First-principles data

Task: estimate the r²SCAN result for Cu2AuGeSe4 (I-42m).
Answer: DOS at EF with SOC 0.62 per eV per atom

Q: What does r²SCAN give for the La4Sb3/cadmium sulfide (10-10) metal-semiconductor junction?
A: The areal energy density of the interface is -1.33 J m⁻².

Task: estimate the r²SCAN result for sodium lithium thorium fluoride (NaLiThF6) (P4_2nm).
Answer: electron DOS effective mass 19 mₑ, conduction band effective density of states Nc at 300 K 2.1e+21 per cm³, energy difference between the first and second conduction bands 0.00 eV, hole effective mass mp* 12 mₑ, DOS effective mass m*_DOS (holes) 21 mₑ and NV (300 K) 2.4e+21 per cm³

Task: estimate the r²SCAN+rVV10 result for silver bromide (AgBr3) (R-3m).
Answer: formation enthalpy -0.2 eV atom⁻¹

Q: What does r²SCAN+rVV10 give for a silver(111) contact to tin selenide monolayer?
A: The energy per unit area to separate the interface into unrelaxed slabs is 0.865 J m⁻², the monolayer–substrate separation is 2.729 angstrom, the work function Φ of the contact is 4.527 eV and the vacuum level shift on adding the 2D layer is -0.396 eV.

Task: estimate the r²SCAN with HSE06 band edges result for S replacing O (SO) in laurionite-type lead hydroxide iodide (remark: further charges may be stable).
Answer: E_ZPL (electron capture, initial charge +1) 3.09 eV, E_rel (e⁻ capture at q = +1) 0.98 eV, mean phonon energy Eph for capture of an electron by the +1 charge state 34 meV, classical barrier height Eb for radiationless electron capture at defect charge +1 1.13 eV, emission peak energy for radiative electron capture in charge state +1 2.11 eV and free-to-bound emission linewidth at 300 K (electron capture in charge state +1) 0.57 eV

Task: estimate the r²SCAN result for indium telluride (In5Te) (Cmmm).
Answer: DOS at EF with SOC 0.43 per eV per atom

Task: estimate the r²SCAN+U result for AmTiSi3O9 (P-6c2).
Answer: mean net atomic charge of Am from Bader analysis 1.84 e, mean net atomic charge of Ti from Bader analysis 2.42 e, mean net atomic charge of Si from Bader analysis 3.33 e and mean net atomic charge of O from Bader analysis -1.58 e

Q: What does GGA-PBEsol give for Ti2W3O12 (Pbcn)?
A: The magnetization M is 0.1 μB per atom.

Q: What does r²SCAN give for Zr5CoSn3 intermetallic (P6_3/mcm)?
A: The Vzz(Co) is -2.91 ×10²¹ V/m², the quadrupole asymmetry parameter for cobalt is 0.00, the Co quadrupolar coupling constant CQ (absolute value) is 29.5 MHz, the highest NQR transition frequency for Co is 6.33 MHz, the Vzz(Sn) is -11.4 ×10²¹ V/m² and the quadrupole asymmetry parameter for tin is 0.77.

Q: What does r²SCAN+rVV10 give for CuIn2Se3S (P1) (remark: metallic, and in good metals electrons carry most of the heat)?
A: The K/G is 2.89, the longitudinal wave velocity is 3.29 km/s, the transverse elastic wave velocity vt is 1.60 km/s, the Debye sound velocity vD is 1.80 km/s, the ΘD is 183 K and the κL,min is 0.42 W/(m K).

Task: estimate the r²SCAN result for Ho4IrIn intermetallic (F-43m).
Answer: wavelength at the reflectance minimum 610 nm and dip reflectance 44 %

Q: What does r²SCAN+U give for SrNi2F6 (P-31m)?
A: The largest phonon frequency in the Brillouin zone is 497 1/cm, the frequency of the uppermost LO branch as q → 0 is 497 1/cm, the phonon band centre is 260 1/cm, the TD derived from the average phonon frequency is 499 K, the width of the widest forbidden frequency range between phonon bands is 12 1/cm and the zero-point vibrational energy is 48.4 meV atom⁻¹.

Q: What does r²SCAN give for hafnium cobalt silicide (Hf4Co4Si7) (I4/mmm)?
A: The Hf 5d PDOS per atom integrated over occupied states is 3.3, the centroid of the occupied Hf 5d PDOS (EF = 0) is -2.98 eV, the Co 3d PDOS per atom integrated over occupied states is 8.0, the centroid of the occupied Co 3d PDOS (EF = 0) is -2.30 eV, the Si 3p PDOS per atom integrated over occupied states is 2.9 and the centroid of the occupied Si 3p PDOS (EF = 0) is -4.40 eV.

Q: What does HSE give for an Al–Ca defect pair (AlY–CaY) in cubic yttrium(III) oxide (Ia-3) (remark: the host may rearrange around Al_Y–Ca_Y(+1); shallow levels aren't counted)?
A: The maximum stable defect charge q is 1 e.

Q: What does PET-OMat-S (machine-learned potential) give for Mo3W5Cr (Imm2)?
A: The B0 is 272 GPa.